We ran DFT (r2SCAN) on the neutral point defect Va$_\text{Co}$ in YCoC$_{2}$ (space group Amm2, no. 38) (Co-rich) and found that its ΔE$_{f}$ without atomic relaxation is 1.76 eV and its Δμ$_{tot}$ is 0.0 μ_B. We ran r2SCAN with spin–orbit coupling on GeAs2Te4 (space group R-3m) (remark: The undoped crystal's own electrons and holes change the coefficient by 10 μV/K or more up to 10¹⁸ per cm³ at 300 K, up to 10¹⁹ at 600 K and up to 10²⁰ at 900 K, and the second set's often at heavier doping and lower temperature too. Those values, of which some even have their sign reversed, hang on the gap, and on giving electrons and holes the same relaxation time. r2SCAN usually makes a gap too narrow. HSE06 gives these bands a gap of 0.31 eV) and found that its intrinsic σ/τ along the a axis at room temperature is 0.37 ×10¹⁸ per Ω m s, its intrinsic σ/τ along the a axis at 600 K is 3.8 ×10¹⁸ per Ω m s, its intrinsic σ/τ along the a axis at 900 K is 12 ×10¹⁸ per Ω m s, its intrinsic c-axis conductivity per unit relaxation time (σ$_{c}$/τ) at room temperature is 0.21 ×10¹⁸ per Ω m s, its intrinsic c-axis conductivity per unit relaxation time (σ$_{c}$/τ) at T = 600 K is 2.2 ×10¹⁸ per Ω m s and its intrinsic c-axis conductivity per unit relaxation time (σ$_{c}$/τ) at T = 900 K is 6.6 ×10¹⁸ per Ω m s.